Computed values

| compound | space group | method | result |
|---|---|---|---|
| Pd₅CuGa₆ | #65 | r²SCAN+D3(BJ) | conventional cell volume (Z = 2) 338.9 Å³; volume per atom 14.12 Å³ |
| Ca₂Pd₃Al | #166 | r²SCAN | conventional cell volume (hexagonal axes, Z = 3) 339.3 Å³ |